Zr4NbIn3 (space group I4/mcm) by DFT-r2SCAN -> convex hull distance ΔE_hull 27 meV/atom, atomization energy per atom 4.87 eV per atom, Fermi-level density of states 0.57 per eV per atom, γ_band 10.80 mJ/(mol K²), ρ_calc 7.56 g/cc
CuAg2Zn (space group Imm2) by DFT-r2SCAN -> convex hull distance ΔE_hull 77 meV/atom, atomization energy per atom 2.75 eV per atom, Fermi-level density of states 0.25 per eV per atom, γ_band 2.40 mJ/(mol K²), ρ_calc 9.60 g/cc
As3 Cr3 Rb2 (space group Amm2) by DFT-r2SCAN -> convex hull distance ΔE_hull 10 meV/atom, atomization energy per atom 3.01 eV per atom, Fermi-level density of states 0.22 per eV per atom, γ_band 4.08 mJ/(mol K²), ρ_calc 4.47 g/cc
Ag1 Cl6 Cu1 Rb2 (space group I4/mmm) by r2SCAN+rVV10 -> convex hull distance ΔE_hull 0.0 meV/atom, atomization energy per atom 3.09 eV per atom, Fermi-level density of states 0.18 per eV per atom, γ_band 4.3 mJ/(mol K²), ρ_calc 3.78 g/cc